DFT results

At the r2SCAN+rVV10 level, HgBeTe₂ (space group Pmc2₁) shows a unit cell volume (Z = 2) of 223.1 Å³ and a volume per atom of 27.89 Å³.

At the optB88-vdW level, BaO (space group P4/nmm) shows a volume of the unit cell of 82.22 Å³ and a number of formula units Z of 2.

At the MEAM (force field) level, PdNi (space group R3̄m) shows a cell volume (hexagonal axes) of 79.11 Å³ and a number of formula units Z of 3.

At the r2SCAN+D3(BJ) level, Ta₂SnS₂Se₄ (space group P3m1) shows a unit cell volume of 207.2 Å³, a number of atoms in the cell of 9 and a volume per atom of 23.02 Å³.